Formula, Space group, Theory, CIELAB lightness, a* (CIELAB colour), "CIELAB b* (+ yellow, − blue)", Metric chroma C*ab
CuAuSe4, P2/c, r2SCAN meta-GGA, 70, 0.00, -1, 1